La2Ni3AgSi4 (P-4m2)
functional: r2SCAN
D(E_F): 0.46 per eV per atom

monoclinic Ti3Ni7 intermetallic (C2/m)
functional: r2SCAN
D(E_F): 0.55 per eV per atom

ScCoNiZn (F-43m)
functional: r2SCAN
D(E_F): 0.32 per eV per atom

rhombohedral YAu4Ga2Al intermetallic (R-3m)
functional: r2SCAN
D(E_F): 0.33 per eV per atom

orthorhombic iridium boride Ir3B2 (Fdd2)
functional: r2SCAN
D(E_F): 0.57 per eV per atom

MnSnSe3 (P21/m)
functional: r2SCAN+rVV10
D(E_F): 0.35 per eV per atom

tetragonal Ir2AgZn9 intermetallic (P4/mmm)
functional: r2SCAN
D(E_F): 0.27 per eV per atom

hexagonal ordered Mg0.7Zn0.3 (P63mc)
functional: r2SCAN
D(E_F): 0.31 per eV per atom

monoclinic Sr2Mg3Ag2 intermetallic (C2/m)
functional: r2SCAN
D(E_F): 0.47 per eV per atom

monoclinic Br6I2Tl (C2/c)
functional: r2SCAN+rVV10
D(E_F): 0.32 per eV per atom

tetragonal Ag8Zn intermetallic (I4/mmm)
functional: r2SCAN
D(E_F): 0.26 per eV per atom

orthorhombic NbVGa intermetallic (Imma)
functional: r2SCAN
D(E_F): 0.63 per eV per atom

tetragonal Ca3Au2Sn intermetallic (P4/mmm)
functional: r2SCAN
D(E_F): 0.44 per eV per atom

rhombohedral bismuth oxide BiO2 (R3m)
functional: r2SCAN
D(E_F): 0.15 per eV per atom

orthorhombic Ta5Ga2Sn intermetallic (Fmmm)
functional: r2SCAN
D(E_F): 0.61 per eV per atom

cubic silver manganese oxide AgMn7O12 (Im-3)
functional: r2SCAN+U
D(E_F): 0.19 per eV per atom

Er2Fe3Si5 (P4/mnc)
functional: r2SCAN
D(E_F): 0.31 per eV per atom

cubic titanium copper nitride Ti3Cu3N (Fd-3m)
functional: r2SCAN
D(E_F): 0.77 per eV per atom

tetragonal ordered Pd3In0.25Ga0.75 (P4/mmm)
functional: r2SCAN
D(E_F): 0.78 per eV per atom

monoclinic cerium plutonium bromide CePuBr5 (P21/m)
functional: r2SCAN+rVV10
D(E_F): 0.35 per eV per atom

tetragonal La2PtAuAl6 intermetallic (P4mm)
functional: r2SCAN
D(E_F): 0.40 per eV per atom

rhombohedral vanadium gallium nitride V2GaN (R3m)
functional: r2SCAN
D(E_F): 0.62 per eV per atom

orthorhombic VW3Mo2 intermetallic (Cmmm)
functional: r2SCAN
D(E_F): 0.45 per eV per atom

orthorhombic lanthanum iron germanide La2FeGe3 (Fmmm)
functional: r2SCAN
D(E_F): 0.24 per eV per atom